First-principles data

monoclinic IrPd₂NiSi₄ (Pm, no. 6) | vdW-DF3-opt1 | conventional cell volume (8 atoms): 112.1 Å³
olivine-type Mg₂GeS₄ | r²SCAN | volume of the unit cell (Z = 4): 576.8 Å³
rhombohedral HoSbTe₃ (R-3m, no. 166) | r2SCAN+D4 | unit cell volume (hexagonal axes): 1019 Å³ | number of formula units Z: 6
tetragonal Fe₅Sn₂B (I4/mcm, no. 140) | r²SCAN | unit cell volume (Z = 4): 439.7 Å³
trigonal LiAg₂H₆ (P321, no. 150) | LDA | unit cell volume (Z = 1): 76.85 Å³ | volume per atom: 8.539 Å³
monoclinic In₈Te₂Se₃S₃ (Cm, no. 8) | PET-OMat-S+D3(BJ) (machine-learned potential) | unit cell volume (32 atoms): 952.5 Å³
monoclinic Ba₂CaZnC₄O₁₂ (Pm, no. 6) | PBEsol | volume of the unit cell: 249.1 Å³ | number of atoms in the cell: 20
rhombohedral Cs₂K₂ZnBi₂ (R-3m, no. 166) | HSE06 | volume of the conventional unit cell (hexagonal axes): 1065 Å³ | number of formula units Z: 3
monoclinic ScUO₄ (P2/c, no. 13) | r²SCAN | unit cell volume: 154.2 Å³ | number of atoms in the cell: 12 | volume per atom: 12.85 Å³
cubic ZrCo₄Sn (F-43m, no. 216) | PBEsol | unit cell volume (Z = 4): 315.1 Å³
orthorhombic MnGaAl₃ (Imma, no. 74) | PBEsol | unit cell volume (20 atoms): 303.3 Å³
monoclinic Ag₁₀Cu₂Sn₃Sb (Pm, no. 6) | PBEsol | conventional cell volume (Z = 1): 281.5 Å³ | volume per atom: 17.59 Å³